DFT results

1. Ir4Pt6Ni2CuAu3 (space group P1, triclinic), on the lattice of Co4Pt6Ni2CuAu3: HISS mean density of states in a window of roughly ±0.4 eV centred on E_F 0.602 states/eV per atom
2. CeHICl (space group P63mc, hexagonal): r²SCAN+rVV10 I 5p-band center vs. VBM (occupied states) -2.82 eV, Cl 3p orbital occupancy per atom 5.3, Cl 3p-band center vs. VBM (occupied states) -4.50 eV
3. CaPdIn (space group Pnma, orthorhombic), isolated Ni solute atom: r²SCAN (remark: it replaces Pd; with a chemical potential of -1.14 eV for the replaced atom) E_sol relative to the pure solute element 0.15 eV
4. Cu2Zn0.75Fe0.25SnS4 (space group I-42m, tetragonal), random substitutional alloy: r²SCAN site-averaged size of the atomic-sphere spin moment on iron 3.22 μB
5. Zr2RhPd5 (space group Pbam): r²SCAN DOS(E_F) 0.35 per eV per atom
6. PbAcPuO6 (space group P-31c): r²SCAN+U Pb 6s orbital occupancy per atom 1.8, Pb 6s-band center vs. VBM (occupied states) -5.74 eV, Pb 6p orbital occupancy per atom 0.8, Pb 6p-band center vs. VBM (occupied states) -3.08 eV, Ac 6d orbital occupancy per atom 1.0, Ac 6d-band center vs. VBM (occupied states) -2.69 eV
7. Pd (palladium): PBE0 net magnetic moment μ 0.47 Bohr magnetons per atom
8. Hf5Ir3 (space group P63/mcm, hexagonal), Mössbauer signal from 193Ir nuclei: r²SCAN Ir isomer shift relative to Ir metal 2.01 mm/s
9. La4SiAs2 (space group I-42d, tetragonal): r²SCAN+rVV10 wavelength at the reflectance minimum 600 nm, reflectance at the dip 31 %
10. Ba3MgPtO6 (space group R-3c, rhombohedral), electrons in the conduction band: r²SCAN + spin-orbit coupling (remark: The electrons are so heavy that they may hop rather than move in bands, which the calculation assumes) thermopower at 900 K for a doping level of 1e+18 cm⁻³ -860 uV/K, thermopower at 900 K for a doping level of 1e+19 cm⁻³ -661 uV/K, thermopower at 900 K for a doping level of 1e+20 cm⁻³ -463 uV/K, thermopower at 900 K for a doping level of 1e+21 cm⁻³ -263 uV/K
11. ZrNiAg (space group P4/nmm): r²SCAN Zr 4d orbital occupancy per atom 3.2, Zr 4d-band center vs. E_F (occupied states) -2.45 eV, Ni 3d orbital occupancy per atom 8.8, Ni 3d-band center vs. E_F (occupied states) -2.08 eV, Ag 4d orbital occupancy per atom 9.7, Ag 4d-band center vs. E_F (occupied states) -5.41 eV
12. pyrochlore neodymium zirconium oxide: PBE0 (remark: 4f levels left out) calculated direct gap E_g^dir 5.98 eV
13. YSc2ZrAs4 (space group P2/m, monoclinic): r²SCAN elastic tensor component C11 179 GPa, elastic tensor component C12 48.2 GPa, elastic tensor component C13 62.9 GPa, elastic tensor component C22 180 GPa, elastic tensor component C23 63.2 GPa, elastic tensor component C33 165 GPa
14. KFe2VCl8 (space group P-1, triclinic): r²SCAN+U+rVV10 shifted to the HSE06 gap zero-frequency electronic refractive index 1.84, high-frequency dielectric constant 3.37, real refractive index (589 nm) 1.88, Δn (long-wavelength limit) 0.064, birefringence (λ = 589 nm) 0.102, direct absorption edge (α = 1 μm⁻¹) 1.93 eV
15. Tl2HCl3 (space group P-1, triclinic): HSE calculated band gap 4.26 eV
16. Sc2Se3 (scandium sesquiselenide) (space group C2/c, monoclinic), at 300 K: r²SCAN phononic part of the thermal conductivity 3.9 W/(m K), lattice thermal conductivity κ_l in the absence of isotopic disorder 4.0 W/(m K), lattice thermal conductivity at a grain size of 100 nm 2.5 W/(m K), lattice thermal diffusivity (D_lat) 2.4 mm²/s, C_V 1.62 MJ/(m³ K), specific-heat-weighted anharmonic phonon linewidth in percent of frequency 1.6
17. HfTiVN4 (space group Cmc21, orthorhombic): GGA-PBEsol formation energy from the elements -1.46 eV/atom
18. Mg2ZnTeO6 (space group R3, rhombohedral), electrons in the conduction band: HSE06 + spin-orbit coupling thermopower at 900 K for a doping level of 1e+18 cm⁻³ -513 uV/K, thermopower at 900 K for a doping level of 1e+19 cm⁻³ -317 uV/K, thermopower at 900 K for a doping level of 1e+20 cm⁻³ -140 uV/K
19. Cd2SnO4 (space group Pbam), holes: HSE06 + spin-orbit coupling thermopower at 600 K for a doping level of 1e+18 cm⁻³ 802 uV/K, thermopower at 600 K for a doping level of 1e+19 cm⁻³ 604 uV/K, thermopower at 600 K for a doping level of 1e+20 cm⁻³ 406 uV/K, thermopower at 600 K for a doping level of 1e+21 cm⁻³ 210 uV/K
20. ZrFeRhGa (space group F-43m, cubic), at 12 GPa: LDA lowest zone-center optical phonon frequency (negative if imaginary) 218.2 cm⁻¹
21. Ac2CdOsO8 (space group P-1): r²SCAN mean atomic volume 14.4 Å3/atom
22. AsSeCl (space group P63mc, hexagonal), two-dimensional crystal, 1 layer: rVV10 formation energy from the elements -0.38 eV/atom
23. Cd4HgSe5 (space group R3m, rhombohedral): Stillinger-Weber (force field) lowest zone-center optical phonon frequency (negative if imaginary) 35.13 cm⁻¹
24. Ba2Bi2O5 (space group P4/mmm, tetragonal): r²SCAN + spin-orbit coupling (remark: The undoped crystal's own electrons and holes change the coefficient by 10 μV/K or more up to 10²⁰ per cm³ at 300 K, up to 10²⁰ at 600 K and up to 10²⁰ at 900 K, and the second set's often at heavier doping and lower temperature too. Those values, of which some even have their sign reversed, hang on the overlap, and on giving electrons and holes the same relaxation time. r2SCAN can close a real gap. HSE06 gives these bands no gap) undoped conductivity σ divided by scattering time τ at 300 K 40 ×10¹⁸ per Ω m s, undoped conductivity σ divided by scattering time τ at 600 K 41 ×10¹⁸ per Ω m s, undoped conductivity σ divided by scattering time τ at 900 K 43 ×10¹⁸ per Ω m s